Calculated properties

compound & symmetry & functional & result \\
\hline
rhombohedral MgB & R$\bar{3}$m & r2SCAN+rVV10 & unit cell volume (hexagonal axes, 12 atoms) 150.8 Å³ \\
hexagonal Mo$_{3}$N & P6$_{3}$22 & DFT (r2SCAN) & volume of the unit cell 105.0 Å³; number of atoms in the cell 8 \\